DFT results

According to r2SCAN+rVV10, a-(La₂O₃)₀.₄₉₃(TiO₂)₀.₃₁₃(ZrO₂)₀.₁₉₄ (remark: a learned potential made the glass) has a mass density of 5.848 g/cm³, a modulus of elasticity in tension of 96.893 GPa, a mean cationic coordination number ⟨CN⟩ of 6.579, a mean bond distance of 2.339 Å and a ΔE_form of -3.681 eV atom⁻¹.
At the r2SCAN level, Mg₆SrBa₅ (#71) shows an avg. Bader charge (Ba) of 0.90 e, an avg. Bader charge (Sr) of 1.14 e and an avg. Bader charge (Mg) of -0.94 e.
At the r2SCAN with spin–orbit coupling level, holes in Si5O(PO4)6 (R-3) (remark: The holes are so heavy that they may hop rather than move in bands, which the calculation assumes) shows a Seebeck coefficient S at T = 900 K and doping concentration 1e+18 cm⁻³ of 807 μV/K, a Seebeck coefficient S at T = 900 K and doping concentration 1e+19 cm⁻³ of 608 μV/K, a Seebeck coefficient S at T = 900 K and doping concentration 1e+20 cm⁻³ of 410 μV/K and a Seebeck coefficient S at T = 900 K and doping concentration 1e+21 cm⁻³ of 209 μV/K.
According to r2SCAN, CrZr₆Si₂ (#189) (remark: With all its spins parallel, the crystal lies 6.9 meV per spin above this order in r2SCAN, which is far less than in the model. So its spins don't follow the model, and none of these values can be relied on) has a site-averaged Cr spin moment (incl. induced contributions) of 1.68 μ_B.
According to HSE06, Mo₄K₂O₁₃ (#2) has a computed band gap of 4.58 eV.
At the PBE0 level, ScSeH (#187) (remark: without LO-TO splitting) shows a maximum zone-center phonon frequency (no LO-TO splitting) of 1052 cm^-1.
According to LDA, GeBi₄STe₆ (#164) (remark: doubtful: the gap is so narrow that the bands may be inverted) has a directional harmonic mean hole mass ⟨1/mh*⟩⁻¹ of 0.060 m_0.
According to PBEsol, WV₄C₄O (#166) has a density of electronic states g(E) within roughly 0.2 eV on either side of the Fermi level of 0.640 states/eV per atom, a Hill-averaged shear modulus GH of 137.1 GPa, a Hill Young's modulus EH of 357.8 GPa, an elastic tensor component C11 of 526.9 GPa, an elastic tensor component C12 of 182.1 GPa and an elastic tensor component C13 of 217.7 GPa.